Simulation summary

formula	space group	method	bulk modulus [GPa]	lab value
fcc La	Fm-3m	vdW-DF2	28	bulk modulus 24.8 GPa (fcc)
Al5LiO8	Pmna	GGA-PBEsol	204	-